First-principles data

## monoclinic TaAs2(10-1) deposited on cubic AlP(110)
r2SCAN+rVV10 results
shortest distance across: 2.32 Å
interface dipole: 0.23 eV